Computed values

compound, symmetry, functional, result
tetragonal Y2Ru5GeB2, P4/mbm, r²SCAN, Y 4d projected DOS at the Fermi level (states/eV per Y atom) 0.26; Ru 4d projected DOS at the Fermi level (states/eV per Ru atom) 1.15; Ge 4s projected DOS at the Fermi level (states/eV per Ge atom) 0.009; Ge 4p projected DOS at the Fermi level (states/eV per Ge atom) 0.17; B 2p projected DOS at the Fermi level (states/eV per B atom) 0.14
orthorhombic Rh2Si, Pnma, r²SCAN, Rh 4d projected DOS at the Fermi level (states/eV per Rh atom) 0.98; Si 3p projected DOS at the Fermi level (states/eV per Si atom) 0.16
orthorhombic Sc5Rh6Sn, Cmmm, r²SCAN, Sc 3d projected DOS at the Fermi level (states/eV per Sc atom) 0.24; Rh 4d projected DOS at the Fermi level (states/eV per Rh atom) 0.41; Sn 5s projected DOS at the Fermi level (states/eV per Sn atom) 0.035; Sn 5p projected DOS at the Fermi level (states/eV per Sn atom) 0.47
CuAu3, I4/mmm, r²SCAN, Cu 3d projected DOS at the Fermi level (states/eV per Cu atom) 0.097; Au 5d projected DOS at the Fermi level (states/eV per Au atom) 0.080